compound  space group  system  functional  remark  result  measured
LaIrSi-type BaPtAs  -  -  r2SCAN+rVV10  -  electrons per atom (filled shells, As 4p) 4.1; band centre from the Fermi level (filled shells, As 4p) -3.65 eV  -
spinel AgIn5S8  -  temp. 600 K  r2SCAN  -  median free path (heat carriers) 26 nm; median speed (heat carriers) 2.1 km/s; median lifetime (heat carriers) 13 ps  -
GeAs2Te4  R-3m  -  HSE06+D3  -  calculated least direct gap 0.37 eV; calculated band gap with spin-orbit coupling 0.08 eV; density 6.70 g/cm³  density = 6.26 g/cm³ (trigonal, X-ray density)
EuSiN2  I-42d  -  r2SCAN  -  energy above hull 41 meV/atom; cohesive energy 5.45 eV/atom; density 6.70 g/cm³  -
NiAs-type SnCu  -  sheared by +3% between the [0001] and [11-20] axes  PET-OMAD-S (machine-learned potential)  -  lowest optical phonon at the zone centre (negative if imaginary) 109.4 cm⁻¹  -
corundum-type Ti2O3  -  -  r2SCANh  in its own antiferromagnetic order  net moment 0.00 μB/atom  -
Na3Tm2InSe6  C2/m  Sn on In's site, in the growth that favours it most  r2SCAN+rVV10 with HSE06 band edges  -  formation energy with Fermi level at valence band top (charge +1) -1.00 eV; formation energy with Fermi level at valence band top (charge 0) 0.14 eV; formation energy with Fermi level at valence band top (charge -1) 1.40 eV  -
Sr2InTeSe5  Cmc2_1  -  HSE06  -  calculated band gap with spin-orbit coupling 0.00 eV  -